DFT results

[r²SCAN] Ba2MgAl3 (R-3m): formation energy per atom = -0.19 eV atom⁻¹
[r²SCAN+rVV10] BaAu2GeS4 (I222): average volume per atom = 24.6 Å³/atom
[PET-OMAD, anharmonic (SCPH), on a structure that the potential relaxed and DFT didn't] Rb₃AuGe₄ (Pmmn, no. 59), temperature: 300: MLIP-based SCPH lattice vibrational free energy at 300 K = -70.1 meV atom⁻¹, lowest temperature of dynamical stability from SCPH with an MLIP = 0.0 K
[PET-MAD-S 1.6 (machine-learned potential)] Cd₂PbS₃ (I-4m2, no. 119) (remark: without LO-TO splitting): highest Γ-point phonon frequency = 275 cm^-1
[PBEsol] tetragonal lithium metaborate, +1.5% (001) biaxial strain: G_Hill = 112.3 GPa, VRH Young's modulus = 271.0 GPa, c11 = 321.8 GPa, c12 = 26.34 GPa, c13 = 118.9 GPa
[PET-OMAD-S (machine-learned potential)] hexagonal close-packed magnesium, under 1 GPa (remark: without LO-TO splitting): highest Γ-point phonon frequency = 262 cm^-1 [experiment: Mg (hcp, P63/mmc) at ambient pressure: highest zone-centre phonon 7.23 THz (290 K, Γ3+ mode, from force-constant fit to measured phonon data)]
[PBE+D3] ordered Cs₀.₇₅K₀.₂₅Br (Pm-3m, no. 221): electron band mass = 0.39 m₀
[PBE] rock-salt strontium telluride: average volume per atom = 38.2 Å³/atom
[r²SCAN+rVV10] alpha-cesium bifluoride: density = 4.04 g cm⁻³, signed distance to the hull of all other phases (positive above) = -46 meV atom⁻¹, energy of cohesion = 3.68 eV atom⁻¹ [experiment: density 3.86 g/cm³ (tetragonal, 298 K)]
[GLLB-SC] BN (F-43m): hole conductivity effective mass (directional harmonic mean) = 0.401 m₀
[r²SCAN+U+rVV10] Mn₂RuBr₇ (C2/m, no. 12): total magnetic moment per atom = 0.00 μB/atom
[LDA] rhombohedral chromium(III) chloride, 2D form, 1-layer-thick film: maximum site-projected spin moment = 2.635 Bohr magnetons, hole conductivity effective mass (directional harmonic mean) = 3.697 m₀
[vdW-DF-cx] MnPtTe₂ (Pmma, no. 51), -1% [100] uniaxial strain: density of states within about 0.2 eV of the Fermi energy = 0.699 states/eV per atom, spin polarization near the Fermi level = -14.72 %, maximum site-projected spin moment = 3.113 Bohr magnetons
[PBE] BaAlSi (P-6m2, no. 187): formation energy per atom = -0.39 eV atom⁻¹
[PBEsol+DMFT at 600 K] CsFeF₃ (C2/c, no. 15), double counting: following, kelvin: 600: percentage of magnetic-ion-derived states at the poorer edge of the DMFT gap Eg, reported as 0 if Eg is zero or set by a wide band = 91 %
[PBE] gadolinium oxide (Gd₂O₃) (R-3c, no. 167): total magnetic moment per atom = 0.00 μB/atom